Ba4Hf3TiO12 (space group Amm2) by AM05 => unit cell volume 559.9 Å³, number of formula units Z 2
Al2BP3 (space group I-4m2) by PBEsol => conventional cell volume 206.8 Å³, number of atoms in the cell 12
La2YGa2Al3O12 (space group I41/acd) by r2SCAN => unit cell volume (Z = 8) 1890 Å³, volume per atom 11.81 Å³
ZrPtSn (space group F-43m) by r2SCAN => unit cell volume (12 atoms) 259.4 Å³
wurtzite InP (space group P63mc) by MS2 => cell volume (Z = 2) 102.9 Å³
Mg3CdZnS3Se2 (space group Cm) by r2SCAN => volume of the conventional unit cell 477.1 Å³, number of formula units Z 2
LaCoPoO6 (space group P312) by r2SCAN => cell volume V (Z = 1) 122.5 Å³, volume per atom 13.62 Å³
Tl3B3S10 (space group P-1) by r2SCAN => cell volume V (Z = 2) 721.0 Å³
InBiO4 (space group Cmcm) by MACE-MPA-0 (machine-learned potential) => unit cell volume 388.1 Å³, number of atoms in the cell 24
CaMn2Si4O12 (space group C2) by PBEsol => unit-cell volume 424.1 Å³, number of atoms in the cell 38, volume per atom 11.16 Å³
Tl2PdCl3Br (space group Amm2) by r2SCAN => conventional cell volume 445.4 Å³, number of formula units Z 2
Ba3InAs3 (space group Pnma) by r2SCAN => unit-cell volume (Z = 4) 952.8 Å³